Simulation summary

compound; symmetry; theory; result
Cl7Cu2Rb3; #68; r2SCAN+rVV10; "C44 6.1 GPa; C55 15.5 GPa; C66 6.1 GPa"
Hf2GeSb; P63/mmc; r²SCAN; "average QTAIM charge of Hf 1.58 e; average QTAIM charge of Ge -1.81 e; average QTAIM charge of Sb -1.35 e"
hexagonal NiAs(10-10)/trigonal Te(10-10) stack; -; r2SCAN+rVV10; "shortest film–substrate distance 2.52 Å; interfacial dipole 0.414 eV"
Ca2P2O7·2H2O; P-1; HSE06; calculated Eg 7.05 eV